DFT results

Crystal; Space group; Method; Result
Ga2InP3; P3m1; GGA-PBEsol; unit cell volume (12 atoms) 261.8 Å³
HgCuH2F6; P2_1/c; r2SCAN+U; "cell volume 242.2 Å³; number of formula units Z 2; volume per atom 12.11 Å³"
Cd4CsP2As; P4/mmm; GGA-PBEsol; unit-cell volume (Z = 1) 206.7 Å³
Ge2Ga2S5; P-3m1; rev-vdW-DF2; "unit cell volume 173.4 Å³; number of atoms in the cell 9"